Simulation summary

Task: estimate the r2SCAN+rVV10 result for NaCa2ScCl8 [P2/m].
Answer: average Bader volume of Na 9.2 Å3, average Bader volume of Ca 13.2 Å3, average Bader volume of Sc 9.7 Å3 and average Bader volume of Cl 32.9 Å3

Q: What does r²SCAN give for Ba₄HfO₆ [R3̄c]?
A: The average Bader volume of Ba is 24.5 Å3, the average Bader volume of Hf is 9.9 Å3 and the average Bader volume of O is 15.6 Å3.

Q: What does r²SCAN give for HfPt₇Si₂ [I4/mmm]?
A: The average Bader volume of Hf is 11.4 Å3, the average Bader volume of Pt is 18.6 Å3 and the average Bader volume of Si is 7.6 Å3.

Q: What does r²SCAN give for MnRu₂Ti [P4/mmm]?
A: The average Bader volume of Ti is 8.9 Å3, the average Bader volume of Mn is 10.7 Å3 and the average Bader volume of Ru is 18.3 Å3.